formula & space group & functional & result \\
\hline
γ-Ge$_{3}$N$_{4}$ & - & Hartree-Fock & unit cell volume (Z = 8) 538.3 Å³; volume per atom 9.613 Å³ \\
GaNbO$_{4}$ & P2$_{1}$/c & r2SCAN & unit cell volume (12 atoms) 119.5 Å³ \\
Ho5Co21B4 & P6/mmm & PBE & unit cell volume (Z = 1) 376.5 Å³; volume per atom 12.55 Å³ \\
Ca$_{3}$GeO & Imma & MACE-MPA-0 (machine-learned potential) & unit cell volume 434.6 Å³; number of atoms in the cell 20 \\